Calculated properties

CsClF (I4/mmm) by TPSS -> cell volume (Z = 4) 365.2 Å³
Nb<sub>2</sub>VC<sub>2</sub> (niobium vanadium carbide) (C2/m) by DFT-r2SCAN -> cell volume (20 atoms) 244.2 Å³
tin monophosphide (SnP) (R3m) by r2SCAN+D3(BJ) -> cell volume V (hexagonal axes, 12 atoms) 318.2 Å³
TiRhCu4 (F-43m) by DFT-PBEsol -> volume of the unit cell (24 atoms) 295.2 Å³, volume per atom 12.30 Å³
MgTaNbO6 (P42nm) by PET-OMat-S (machine-learned potential) -> unit cell volume 213.0 Å³, number of formula units Z 2
ScAl<sub>16</sub>N<sub>17</sub> (scandium aluminum nitride) (Cmc2<sub>1</sub>) by DFT-r2SCAN -> volume of the conventional unit cell 1442 Å³, number of atoms in the cell 136
Ge<sub>12</sub>Sb (C2/m) by r2SCAN+rVV10 -> unit cell volume (52 atoms) 1233 Å³
Cd<sub>4</sub>AlPTe<sub>4</sub> (P2<sub>1</sub>) by r2SCAN+rVV10 -> cell volume V (80 atoms) 2504 Å³
Ba<sub>2</sub>Cr<sub>3</sub>O<sub>4</sub>Cl<sub>2</sub> (I4/mmm) by DFT-r2SCAN -> unit-cell volume 440.0 Å³, number of formula units Z 2, volume per atom 20.00 Å³
NaSb (sodium antimonide) (P2<sub>1</sub>/c) by vdW-DF-cx -> unit cell volume (16 atoms) 474.6 Å³, volume per atom 29.66 Å³
tetragonal CHN (I4mm) by MACE-MPA-0+D3(BJ) (machine-learned potential) (remark: doubtful: it relaxed to a cell whose proportions differ from the given one's by over 8%) -> volume of the conventional unit cell (6 atoms) 67.83 Å³
Ta-Mo-Os compound Ta<sub>2</sub>MoOs (Fm-3m) by DFT (LDA) -> unit cell volume 250.6 Å³, number of formula units Z 4
In<sub>4</sub>Ga<sub>2</sub>As<sub>3</sub>Sb<sub>3</sub> (P3m1) by r2SCAN+SOC -> unit-cell volume 358.6 Å³, number of atoms in the cell 12
CsLiZnTe<sub>2</sub> (cesium lithium zinc telluride) (P3m1) by SevenNet-l3i5 (machine-learned potential) -> volume of the unit cell 167.4 Å³, number of formula units Z 1
HgInGaSnP4 (I-4) by HSEsol -> unit cell volume (Z = 2) 374.7 Å³, volume per atom 23.42 Å³
strontium copper tungstate (Sr<sub>2</sub>CuWO<sub>6</sub>) (I4/m) by DFT (LDA) -> conventional cell volume (Z = 2) 238.5 Å³
IrSn2 (Fm-3m) by r2SCAN+D3 -> volume of the unit cell 254.6 Å³, number of formula units Z 4
AgCuCl<sub>2</sub> (silver copper chloride) (P3m1) by PET-OMat-S (machine-learned potential) -> unit cell volume (4 atoms) 91.85 Å³, volume per atom 22.96 Å³
rhenium(IV) chloride (ReCl<sub>4</sub>) (Cmmm) by BEEF-vdW -> unit-cell volume 262.4 Å³, number of formula units Z 2
O₇PbSm₂Zr (Ama2) by DFT-r2SCAN -> volume of the unit cell 609.8 Å³, number of atoms in the cell 44
powellite (calcium molybdenum oxide) by PET-MAD-S 1.6 (machine-learned potential) -> volume of the conventional unit cell (24 atoms) 311.6 Å³
Co6PtNi (P-6m2) by EAM (force field) -> volume of the conventional unit cell (Z = 1) 90.81 Å³, volume per atom 11.35 Å³
ScAlN<sub>2</sub> (scandium aluminum nitride) (I4<sub>1</sub>/amd) by DFT-PBE -> cell volume V 162.4 Å³, number of formula units Z 4, volume per atom 10.15 Å³
Sr-Cu-Ag-Zn compound Sr<sub>3</sub>Cu<sub>2</sub>AgZn<sub>3</sub> (P-62c) by DFT-PBEsol -> volume of the conventional unit cell 399.9 Å³, number of formula units Z 2, volume per atom 22.22 Å³
Ti-Zn-Al compound Ti<sub>5</sub>ZnAl<sub>4</sub> (P4/mmm) by DFT-r2SCAN -> unit-cell volume (Z = 1) 159.6 Å³
Ba2H3I (P-3m1) by HSEsol -> unit cell volume (Z = 1) 136.1 Å³
Al3GaP2N2 (I4/mmm) by DFT-PBEsol -> cell volume V 202.5 Å³, number of atoms in the cell 16
Sn2SSeTe2 (P3m1) by rVV10 -> cell volume (6 atoms) 173.2 Å³
ScInAlGaO<sub>6</sub> (R3) by DFT-PBEsol -> unit cell volume (hexagonal axes) 317.7 Å³, number of formula units Z 3
SnZrPb<sub>2</sub>O<sub>7</sub> (tin zirconium lead oxide) (C2) by DFT-r2SCAN -> unit-cell volume (22 atoms) 304.1 Å³
Ta2VMn (P4/mmm) by SevenNet-0 (machine-learned potential) -> cell volume V (Z = 1) 59.49 Å³
lithium aluminum ditelluride (LiAlTe<sub>2</sub>) (R-3m) by PBE+D3(BJ) -> cell volume V (hexagonal axes, 12 atoms) 278.4 Å³